Sn6PbSi3 (Cm, No. 8) by SevenNet-l3i5 (machine-learned potential) → cell volume 632.6 Å³, number of formula units Z 2
NbSbBr (P-6m2, No. 187) by rev-vdW-DF2 → cell volume (Z = 2) 141.2 Å³
Ag2CuSn (P-6m2, No. 187) by PET-MAD-S 1.6 (machine-learned potential) → unit cell volume 72.66 Å³, number of formula units Z 1, volume per atom 18.17 Å³
TaPdCu (P-6m2, No. 187) by r2SCAN → unit cell volume 43.90 Å³, number of formula units Z 1
Sc4Bi3Se (Cmmm, No. 65) by PBEsol → conventional cell volume (Z = 2) 393.3 Å³
Hg2SeS (P3m1, No. 156) by PBE → unit cell volume 115.7 Å³, number of formula units Z 1
WC-type molybdenum monocarbide by WC → volume of the conventional unit cell 20.43 Å³, number of formula units Z 1
Tl2BaTe2O8 (R-3m, No. 166) by PBE → volume of the unit cell (hexagonal axes) 767.5 Å³, number of atoms in the cell 39
CsNaNpBr6 (P-31c, No. 163) by r2SCAN+rVV10 → cell volume V (Z = 2) 739.4 Å³
MnP-type NiSi (Pnma) by LAK → volume of the conventional unit cell 98.00 Å³, number of formula units Z 4
hafnium monosilicide (HfSi) (Fm-3m, No. 225) by PBEsol → unit-cell volume (8 atoms) 148.5 Å³
Cr2Ta2O11 (R-3m, No. 166) by r2SCAN → cell volume (hexagonal axes, Z = 3) 662.4 Å³